[r2SCAN] orthorhombic CaLaGa4 (space group Immm, No. 71): distance to the convex hull = 17 meV per atom, cohesive energy of the solid = 3.59 eV/atom, density of states at the Fermi energy = 0.40 per eV per atom, band-structure Sommerfeld coefficient γ_band = 5.58 mJ/(mol K²), density = 5.38 g/cm3